| compound | symmetry | method | result |
|---|---|---|---|
| C6H16Cl2N4O10 | P21/c | r²SCAN+SOC | spin splitting of the valence band 0.00 meV; valence-band spin-splitting constant 0.00 eV Å; magnitude of the conduction-band spin splitting 0.00 meV; spin-splitting parameter α of the conduction band 0.00 eV Å |
| C3H5N3O2 | Pna21, #33 | r²SCAN+SOC | spin splitting of the valence band 0.00 meV; magnitude of the conduction-band spin splitting 0.00 meV |